DFT results

r²SCAN run on Sn2Al3CoZr3 [P-62m] finished: interband ε2 at 0.5 eV = 51, interband ε2 at 0.75 eV = 26, interband ε2 at 1 eV = 20, interband ε2 at 1.25 eV = 20, interband ε2 at 1.5 eV = 29, interband ε2 at 2 eV = 21